Computed values

| formula | space group | method | remark | result |
|---|---|---|---|---|
| Ge0.34Te0.15Se0.51 glass | - | r2SCAN+rVV10 | a learned potential made the glass | density 4.553 g/cm³; Young's modulus 18.985 GPa; mean coordination 2.683; mean bond length 2.449 Å; formation energy -0.138 eV/atom |
| monoclinic C11H14BrKN4O2Pt | #12 | r2SCAN+rVV10 | elastically unstable | density 2.53 g/cm³ |
| rhombohedral palladium aluminum telluride (PdAlTe2) | #166 | r2SCAN+rVV10 | - | density 6.30 g/cm³; energy above competing phases 141 meV/atom; cohesive energy 3.69 eV/atom; states at Fermi level 0.49 per eV per atom |
| In0.4Zn0.4Ga0.1Sn0.1O1.35 glass | - | r2SCAN+rVV10 | a learned potential made the glass | density 6.31 g/cm³ |
| amorphous Zr63Co22Ni15 | - | DFT-r2SCAN | a learned potential made the glass | density 7.228 g/cm³; mean coordination 12.25; mean bond length 2.966 Å; formation energy -0.131 eV/atom |
| amorphous Si65Y35 oxynitride with 37% N | - | a learned potential | - | density 3.680 g/cm³; number density 77.249 atoms/nm³; mean coordination of the cations 4.880 |
| tetragonal Mg5RhPt4 intermetallic | #123 | DFT-r2SCAN | elastically unstable | density 10.9 g/cm³ |
| Hf2FeIr | P4/mmm | DFT-r2SCAN | - | density 15.2 g/cm³ |
| silicon aluminum yttrium oxynitride glass (Al/(Si+Al+Y) = 0.31, Y/(Si+Al+Y) = 0.07, N/(N+O) = 0.26) | - | a learned potential | - | density 2.869 g/cm³; number density 79.137 atoms/nm³; mean coordination of the cations 4.241 |
| Zn0.62Ge0.3In0.08O1.34 glass | - | r2SCAN+rVV10 | a learned potential made the glass | density 5.23 g/cm³ |
| Nb0.45Ti0.31Al0.24O2.1 glass | - | r2SCAN+rVV10 | a learned potential made the glass | density 4.066 g/cm³; Young's modulus 94.4 GPa; mean coordination of the cations 5.35; mean bond length 1.924 Å; formation energy -3.04 eV/atom |
| MgSiF6 | R-3 | DFT-r2SCAN | - | density 3.08 g/cm³; energy above competing phases -60 meV/atom; cohesive energy 5.07 eV/atom |
| orthorhombic Zr2InSiN5 | #60 | DFT-r2SCAN | - | density 5.83 g/cm³; energy above competing phases 78 meV/atom; cohesive energy 5.92 eV/atom |
| tetragonal ThCo2Sn2 intermetallic | #129 | DFT-r2SCAN | - | density 9.78 g/cm³; cohesive energy 4.61 eV/atom; states at Fermi level 0.58 per eV per atom |
| amorphous Si91Ti9 oxide | - | r2SCAN+rVV10 | a learned potential made the glass | density 2.342 g/cm³; Young's modulus 63.129 GPa; mean coordination of the cations 4.025; mean bond length 1.640 Å; formation energy -2.985 eV/atom |
| YGa(BO3)2 | R-3 | DFT-r2SCAN | - | density 4.53 g/cm³; energy above competing phases 11 meV/atom; cohesive energy 6.49 eV/atom |